Calculated properties

Bi<sub>2</sub>CaO<sub>4</sub> (Imma) | r2SCAN | elastic stiffness C44 20.0 GPa | elastic stiffness C55 20.2 GPa | elastic stiffness C66 28.1 GPa
V2FeCo2 (Cmc21) | r2SCAN | distance between nearest cobalt atoms 2.40 angstrom | first-neighbor distance r(V–Co) 2.40 angstrom | first-neighbor distance r(V–Fe) 2.40 angstrom
DyAlO3 (Pnma) | r2SCAN | upper limit of the phonon spectrum 759 cm⁻¹ | zone-center wavenumber ν<sub>LO</sub> of the highest longitudinal mode 759 cm⁻¹ | phonon band center 400 cm⁻¹ | Debye temperature from the first moment of the phonon density of states 768 K | largest gap in the phonon spectrum 32 cm⁻¹ | vibrational zero-point energy 74.4 meV/atom
InNb<sub>4</sub>B<sub>2</sub>S (P-6m2) | r2SCAN | occupation n_2p per B atom 2.4 | mean energy of the filled boron 2p states measured from the Fermi level -3.25 eV | occupation n_3p per S atom 4.4 | mean energy of the filled sulfur 3p states measured from the Fermi level -5.87 eV
CoCr3(PO4)6 (P1) | r2SCAN+U | main component V<sub>zz</sub> of the EFG tensor at Co 18.3 ×10²¹ V/m² | electric field gradient asymmetry η at the cobalt nucleus 0.06 | Co quadrupolar coupling constant C<sub>Q</sub> (absolute value) 186 MHz | highest zero-field quadrupole resonance frequency of the Co nuclei 39.9 MHz
Ba5Ag2Sn (I4/mcm) | r2SCAN | theoretical band gap 0.00 eV
TaBO<sub>4</sub> (tantalum borate) (I4<sub>1</sub>/amd) | r2SCAN, quasi-harmonic to first order | mean linear thermal expansion coefficient at 300 K from r2SCAN 3.1 ppm/K | linear thermal expansivity α averaged from 300 K to 1000 K using the r2SCAN meta-GGA 4.6 ppm/K | r2SCAN Grüneisen parameter γ at 300 K 0.95 | isochoric temperature derivative of pressure at 300 K from r2SCAN 2.63 MPa/K
Co<sub>8</sub>Ge<sub>2</sub>B<sub>3</sub> (Pmmn) | r2SCAN | Fermi-level DOS projected onto Co 3d orbitals (per eV per Co atom) 0.62 | Fermi-level DOS projected onto Ge 4s orbitals (per eV per Ge atom) 0.038 | Fermi-level DOS projected onto Ge 4p orbitals (per eV per Ge atom) 0.10 | Fermi-level DOS projected onto B 2p orbitals (per eV per B atom) 0.089
R-3c Ga2O3(01-12) on R-3c Al2O3(01-12), fit 2 | r2SCAN+rVV10 | ideal work of separation 4.04 J m-2 | min. cross-interface atomic distance 1.86 angstrom | interface dipole 0.20 eV
Ga<sub>2</sub>Ru (Fddd) | r2SCAN | modulus of elasticity in shear 100 GPa | modulus of elasticity 254 GPa | Poisson's ratio 0.26 | ρ<sub>calc</sub> 9.51 g/cm3 | bulk modulus (K) 177 GPa | universal elastic anisotropy index 0.23
WMo<sub>2</sub>TaN<sub>4</sub> (Amm2) | RPA@r2SCAN | heat of formation -0.50 eV/atom
C<sub>14</sub>H<sub>11</sub>GdN<sub>2</sub>O<sub>11</sub> (P-1) | r2SCAN+rVV10 | heat of formation -0.81 eV/atom